Formula	Symmetry	Theory	Computed electronic band gap [eV]
orthorhombic ordered Mg$_{0.75}$Zn$_{0.25}$Se$_{0.5}$Te$_{0.5}$	Pmm2, no. 25	MS-B86bl	2.06